| compound | symmetry | system | theory | remark | result |
|---|---|---|---|---|---|
| Au3NbTe4 | P-43m, #215 | - | r²SCAN+rVV10 | - | heat capacity per unit mass at constant volume and 298 K 0.162 kJ/(kg K) |
| RuOF2 | P21/c | - | DFT (r2SCAN) | - | rate of change of the band gap with pressure 9.9 meV/GPa; computed volume deformation potential of the band gap a_V -0.52 eV; computed logarithmic volume derivative of the minimum direct bandgap -0.57 eV; d ln μ/d ln V of the magnetic moment μ 0.13; bulk modulus under hydrostatic loading 52.7 GPa |
| VFeZn | I4mm, #107 | - | DFT (r2SCAN) | - | shortest V–Fe distance 2.51 angstrom; shortest Fe–Zn distance 2.60 angstrom |
| a-Si0.4286N0.5714 | - | barium-on-silicon substitution, ⟨…⟩ over sites | hybrid DFT (HSE06) | this method failed its lab check in oxides; a learned potential made the glass | E(0/-1) - E_VBM 1.77 eV; E_CBM - E(0/-1) 2.44 eV; E(-1/-2) - E_VBM 1.33 eV; E_CBM - E(-1/-2) 2.87 eV; E(0/-2) - E_VBM 1.55 eV; E_CBM - E(0/-2) 2.66 eV |
| Co2Cu5Al | R-3m, #166 | - | MACE-MPA-0 (machine-learned potential) | - | lowest optical phonon frequency at Γ (imaginary shown as negative) 47.71 cm-1 |
| SbAsSSe2 | C2/m, #12 | - | rev-vdW-DF2 | - | E_form -0.22 eV per atom |
| ordered LaPd3Sb0.5P0.5 | Pmmn, #59 | - | DFT (r2SCAN) | - | bare plasma frequency ω_pl 2.86 eV; root mean square (RMS) electron velocity on the Fermi surface 4.21 ×10⁵ m/s; ρ·λ 27.1 ×10⁻¹⁶ Ω m²; minimum plasma frequency 2.75 eV; highest plasma frequency ω_p in any direction 3.01 eV; resistivity–mean free path product along the best axis 25.1 ×10⁻¹⁶ Ω m² |
| VTcN4H4 | Pmma, #51 | (100) slab | r²SCAN+rVV10 | - | surface ionisation energy 2.76 eV |
| RhPt9Sn2 | P4/mmm | - | DFT (r2SCAN) | - | total DOS at the Fermi energy calculated with SOC 0.91 per eV per atom |
| RbOs2O8 | P-1, #2 | - | r²SCAN+rVV10 | - | Os-site μ_spin magnitude (incl. SOC) 0.15 μ_B; net μ_spin (SOC) 0.97 μB per formula unit |
| V4C2SnPb | P-6m2, #187 | - | SCAN+rVV10 | - | computed E_g 0.00 eV |
| Pb3BiV3O12 | Cc, #9 | - | rev-vdW-DF2 | - | E_form -2.05 eV per atom |
| Sc2TiC3 | P-3m1, #164 | - | DFT-PBEsol | - | near-Fermi-level density of states (DOS, window half-width ≈ 0.2 eV) 0.508 states/eV per atom |
| ZrGa3 | Pm-3m, #221 | - | DFT (r2SCAN) | - | CIE 1976 lightness 79; a* value 5; CIELAB b* (+ yellow, − blue) -3; chroma in the CIE L*a*b* colour space 5 |
| Rb3Ag2UCl9 | C2/m, #12 | - | r²SCAN+U | - | magnetization 0.051 T |
| YAsTe | Pnma | +3% shear strain between [001] and [100] | TASK | - | computed E_g 0.00 eV |
| Sb2OTe2 | C2/m, #12 | - | HSE06 with spin–orbit coupling | - | undoped conductivity-to-relaxation-time ratio in the third most conductive principal direction at room temperature 0.0038 ×10¹⁸ per Ω m s; undoped conductivity-to-relaxation-time ratio in the third most conductive principal direction at 600 K 0.26 ×10¹⁸ per Ω m s; undoped conductivity-to-relaxation-time ratio in the third most conductive principal direction at 900 K 1.3 ×10¹⁸ per Ω m s |
| Y2W2O9 | P21/c, #14 | - | DFT (r2SCAN) | - | electron effective mass at 6° from c* 2.1 mₑ; effective mass m_n* for electrons 6° away from the a axis 3.3 mₑ; electron m* (∥ b) 15 mₑ |
| ordered Ag3AuTe0.5Se1.5 | R3, #146 | - | DFT-PBEsol | - | mean atomic volume 22.0 Å^3/atom |
| CdZn3Se4 | Amm2 | F on Se's site, site 2b at 0.5 0 0.86, in the growth that favours it most | r²SCAN+rVV10 with HSE06 band edges | - | defect formation enthalpy with the Fermi energy at midgap 0.67 eV |
| Ta2Nb2CrN5 | I4mm | (110) surface, 4.3 Å film | r²SCAN+rVV10 | not the ground state; doubtful: it includes the strain energy of another functional's geometry | surface energy σ 1.68 J m⁻² |
| LaIrPdGe2 | I-4m2, #119 | - | DFT (r2SCAN) | - | computed band gap with SOC 0.00 eV |
| C6H12CuN2O8 | Fdd2, #43 | - | r²SCAN+rVV10 shifted to the HSE06 gap | - | E_onset (direct absorption, α = 1/μm) 4.53 eV; computed E_onset − E_g 0.07 eV; E_onset (direct absorption, α = 10/μm) 4.63 eV; coefficient of direct absorption for 589 nm light 0.00 per μm; ideal solar conversion efficiency of a 0.5 micron thick PV cell without phonon-assisted absorption 0.0 % |
| Ir19Al16Si26 | C2, #5 | - | DFT (r2SCAN) | - | density 8.70 g cm⁻³; atomisation energy per atom 5.79 eV per atom; electronic DOS g(E_F) 0.25 per eV per atom |